DFT (r2SCAN) gives Sr2RhZrO6 (space group Fm-3m) a bandwidth of the spin-wave dispersion of 250 meV.
DFT (r2SCAN) gives V3NiAu (space group I4mm) (remark: The state that began with all its spins parallel has lost its moments, and lies 14 meV per spin above this order in r2SCAN, which is far less than parallel spins do in the model. So its spins don't follow the model, and none of these values can be relied on) a bandwidth of the spin-wave dispersion of 358 meV.